Compound, Symmetry, Functional, Conventional cell volume (hexagonal axes) [Å³], Number of atoms in the cell, Volume per atom [Å³]
smithsonite (ZnCO3), "R-3c, no. 167", vdW-DF3-opt2, 282.9, 30, 9.430